DFT results

formula  symmetry  functional  result  expt.
Ti3Mo2In  P4/mmm  DFT (r2SCAN)  distance to the convex hull 39 meV/atom; cohesive energy (E_coh) 4.82 eV per atom; electronic density of states at the Fermi level N(E_F) 0.82 per eV per atom; γ_bare 11.58 mJ/(mol K²); crystal density 7.36 g/cm³  -
molybdenum iron boride (Mo2FeB2)  No. 71  DFT (r2SCAN)  distance to the convex hull 41 meV/atom; cohesive energy (E_coh) 6.07 eV per atom; electronic density of states at the Fermi level N(E_F) 0.39 per eV per atom; γ_bare 4.65 mJ/(mol K²); crystal density 8.64 g/cm³  Mo2FeB2 (P4/mbm): density 8.441 g/cm³
intermetallic MgRh8  No. 139  DFT (r2SCAN)  distance to the convex hull 78 meV/atom; cohesive energy (E_coh) 5.08 eV per atom; electronic density of states at the Fermi level N(E_F) 1.35 per eV per atom; γ_bare 28.62 mJ/(mol K²); crystal density 11.16 g/cm³  -
KTlAs2  Pm  r²SCAN+rVV10  distance to the convex hull 61 meV/atom; cohesive energy (E_coh) 2.64 eV per atom; electronic density of states at the Fermi level N(E_F) 0.08 per eV per atom; γ_bare 0.76 mJ/(mol K²); crystal density 5.54 g/cm³; ΔH_f (incl. SOC) -0.281 eV per atom  -
magnesium palladium phosphide (MgPd2P)  No. 62  DFT (r2SCAN)  distance to the convex hull 4 meV/atom; cohesive energy (E_coh) 4.00 eV per atom; electronic density of states at the Fermi level N(E_F) 0.26 per eV per atom; γ_bare 2.44 mJ/(mol K²); crystal density 7.20 g/cm³  -
ZrW2  Fd-3m  DFT (r2SCAN)  distance to the convex hull 0.0 meV/atom; cohesive energy (E_coh) 7.34 eV per atom; electronic density of states at the Fermi level N(E_F) 0.39 per eV per atom; γ_bare 2.73 mJ/(mol K²); crystal density 13.71 g/cm³; ΔH_f (incl. SOC) -0.119 eV per atom  density 14.31 g/cm³ (Cu2Mg type)
Mg14NiCu  Amm2  DFT (r2SCAN)  distance to the convex hull 76 meV/atom; cohesive energy (E_coh) 2.00 eV per atom; electronic density of states at the Fermi level N(E_F) 0.33 per eV per atom; γ_bare 12.3 mJ/(mol K²); crystal density 2.34 g/cm³  -
lanthanum copper nickel oxide (La2CuNiO6)  No. 148  r²SCAN+U  distance to the convex hull 23 meV/atom; electronic density of states at the Fermi level N(E_F) 0.14 per eV per atom; γ_bare 3.2 mJ/(mol K²); crystal density 7.20 g/cm³  -
rubidium iron bromide (RbFe2Br8)  No. 12  r²SCAN+U+rVV10  distance to the convex hull 95 meV/atom; electronic density of states at the Fermi level N(E_F) 0.11 per eV per atom; γ_bare 2.8 mJ/(mol K²); crystal density 3.70 g/cm³  -
intermetallic Mg2NiPt  No. 139  DFT (r2SCAN)  distance to the convex hull 43 meV/atom; cohesive energy (E_coh) 3.97 eV per atom; electronic density of states at the Fermi level N(E_F) 0.24 per eV per atom; γ_bare 2.28 mJ/(mol K²); crystal density 8.59 g/cm³; ΔH_f (incl. SOC) -0.513 eV per atom  -
intermetallic Nb2WFe  No. 123  DFT (r2SCAN)  distance to the convex hull 77 meV/atom; cohesive energy (E_coh) 6.34 eV per atom; electronic density of states at the Fermi level N(E_F) 0.71 per eV per atom; γ_bare 6.72 mJ/(mol K²); crystal density 11.11 g/cm³; ΔH_f (incl. SOC) 0.040 eV per atom  -
intermetallic Sc6Co5Ir  No. 65  DFT (r2SCAN)  distance to the convex hull 4 meV/atom; cohesive energy (E_coh) 5.02 eV per atom; electronic density of states at the Fermi level N(E_F) 0.27 per eV per atom; γ_bare 7.6 mJ/(mol K²); crystal density 6.66 g/cm³; ΔH_f (incl. SOC) -0.445 eV per atom  -